formula; theory; mean surface energy of the equilibrium shape, from slabs that a learned potential relaxed and DFT didn't [J/m²]; share of the equilibrium shape on its main form of face, from slabs that a learned potential relaxed and DFT didn't [%]; flatness of the equilibrium shape, from slabs that a learned potential relaxed and DFT didn't; elongation of the equilibrium shape, from slabs that a learned potential relaxed and DFT didn't; sphericity of the equilibrium shape, from slabs that a learned potential relaxed and DFT didn't
orthorhombic La2TiO5; a learned potential, on slabs that it relaxed and DFT didn't; 0.98; 56; 1.22; 1.26; 0.878